Simulation summary

With r²SCAN, we obtain for Ba2Pt6AlP [R-3m] a mean Ba Bader volume of 25.0 Å³, a mean Pt Bader volume of 23.6 Å³, a mean Al Bader volume of 6.0 Å³ and a mean P Bader volume of 13.5 Å³.

Calculations on Ba₃Al₄O₉ [No. 2] with r²SCAN yield a second-order elastic constant C11 of 129 GPa, a second-order elastic constant C12 of 55.1 GPa, a second-order elastic constant C13 of 69.3 GPa, a second-order elastic constant C22 of 140 GPa, a second-order elastic constant C23 of 52.5 GPa and a second-order elastic constant C33 of 140 GPa.

Calculations on RuGa₂ [No. 70] with r²SCAN yield a lowest zone-centre optic mode frequency (negative when imaginary) of 78.61 cm^-1.

Calculations on vanadium monoselenide (VSe) [No. 63] with PBE0-1/3 yield a net spin moment of 0.0 μB per atom.

Calculations on LaAg₂Al₂ [No. 139] (+0.75% (110) biaxial strain) with PET-MAD-S 1.6 (machine-learned potential) (remark: doubtful: it relaxed to a cell whose proportions differ from the given one's by over 8%) yield a lowest zone-centre optic mode frequency (negative when imaginary) of 81.44 cm^-1.

Calculations on Ce₂Tc₃Cu [No. 12] with r²SCAN yield a Re(ε) at 633 nm of -5.8 and an imaginary part of the dielectric constant at a wavelength of 633 nm of 36.

Calculations on ScSnMoO₆ [No. 102] with r2SCAN+U yield a T_N of 20 K, a MFA critical temperature T_c of 31 K, a Θ_CW of -32 K, a magnon bandwidth of 17 meV, a maximum spin-wave velocity of 12 km s⁻¹ and a slowest magnon speed of 5.2 km s⁻¹.

With r2SCAN+rVV10, we obtain for C₁₅H₁₀BBrF₂N₂ [No. 2] a DOS effective mass m_d* of the conduction band of 6.5 m0, a CB effective density of states at 300 K of 4.2e+20 cm^-3, an energy separation to the next conduction band of 0.04 eV, an effective mass of a hole (m*_h) of 5.2 m0, a m_h* (DOS) of 7.1 m0 and a N_v at 300 K of 4.8e+20 cm^-3.